We ran r2SCAN on V$_{2}$MoAu (P4/nmm) and found that its volume of the conventional unit cell (8 atoms) is 118.9 Å³. We ran PBEsol on TiNb$_{2}$CN$_{2}$ (Imm2) and found that its volume of the conventional unit cell (Z = 2) is 123.7 Å³ and its volume per atom is 10.31 Å³. We ran SevenNet-l3i5 (machine-learned potential) on KTlCl2 (R3m) and found that its volume of the conventional unit cell (hexagonal axes, 12 atoms) is 404.8 Å³. When In$_{5}$GaN$_{6}$ (P31m) is calculated with PET-OMAD-S (machine-learned potential), the volume of the conventional unit cell is 177.1 Å³ and the number of atoms in the cell is 12. When TaCu (P4/nmm) is calculated with r2SCAN, the volume of the conventional unit cell (4 atoms) is 59.97 Å³. We ran r2SCAN on Zr4BN3 (Cmmm) and found that its volume of the conventional unit cell is 202.9 Å³, its number of atoms in the cell is 16 and its volume per atom is 12.68 Å³. When KMn$_{4}$Se$_{8}$ (R$\bar{3}$m) is calculated with r2SCAN, the volume of the conventional unit cell (hexagonal axes) is 920.8 Å³ and the number of atoms in the cell is 39. We ran PBEsol on Mg6AgSn (P4/mmm) and found that its volume of the conventional unit cell (Z = 1) is 166.9 Å³. We ran r2SCAN on Sr$_{2}$Ni$_{4}$Ga$_{3}$ (Cmce) and found that its volume of the conventional unit cell (Z = 4) is 607.7 Å³. We ran PBE on CoOs$_{2}$Be$_{3}$ (P6$_{3}$/mmc) and found that its volume of the conventional unit cell (12 atoms) is 120.7 Å³ and its volume per atom is 10.06 Å³. When In$_{2}$Ga$_{2}$BAs$_{5}$ (C2) is calculated with HSE06, the volume of the conventional unit cell (40 atoms) is 914.2 Å³. When GdCuIn (P$\bar{6}$2m) is calculated with SevenNet-l3i5 (machine-learned potential), the volume of the conventional unit cell (9 atoms) is 195.5 Å³. We ran HSE06 on TiGaSb (P4/nmm) and found that its volume of the conventional unit cell is 114.3 Å³ and its number of formula units Z is 2. We ran PET-OMAD-S (machine-learned potential) on Mg3Sb2 (C2/m) and found that its volume of the conventional unit cell (10 atoms) is 257.0 Å³. We ran r2SCAN+D4 on Lu2Se3 (C2/m) and found that its volume of the conventional unit cell is 1344 Å³, its number of atoms in the cell is 50 and its volume per atom is 26.89 Å³. We ran r2SCAN+rVV10 on YRu$_{3}$P$_{4}$ (P$\bar{1}$) and found that its volume of the conventional unit cell is 497.6 Å³ and its number of atoms in the cell is 32.